Computed values

At the r²SCAN level, the cubic Pt₂Tl₃Sn(111) surface (space group Pn3̄m) (slab: large) shows a C adsorption energy (r2SCAN) of 4.05 eV, a ΔE_ads(CH₃) at the r²SCAN level of 0.63 eV and a difference in adsorption energy (C minus CH₃) at the r2SCAN level of 3.42 eV.